DFT results

nickel antimonide sulfide (No. 14)
functional: r2SCAN
quadrupole coupling size (Sb): 379 MHz
highest NQR line (Sb): 111 MHz
field gradient Vzz (S): 5.56 ×10²¹ V/m²
field gradient's asymmetry (S): 0.67
quadrupole coupling size (S): 9.34 MHz
highest NQR line (S): 5.00 MHz

TiNb2Fe4Al (P4/mmm)
functional: PBEsol
shear modulus: 91 GPa
Young's modulus: 241 GPa